Simulation summary

compound & symmetry & method & lowest zone-center optical phonon frequency (negative if imaginary) [cm-1] \\
\hline
Zr2NbCN2 & I4mm & DFT-PBEsol & 163.2 \\